ZnBeSi2N4 in I-4, tetragonal by r2SCAN+rVV10 -> volume of the conventional unit cell (Z = 2) 147.7 Å³
HfTaGaC in P-3m1, trigonal by AM05 -> unit-cell volume 118.8 Å³, number of atoms in the cell 8
MoIrRh3Ni3 in P-4m2, tetragonal by HSE06 -> cell volume V 101.5 Å³, number of atoms in the cell 8
Na4SmTm3Te8 in R-3m by r2SCAN+rVV10 -> conventional cell volume (hexagonal axes, 48 atoms) 1475 Å³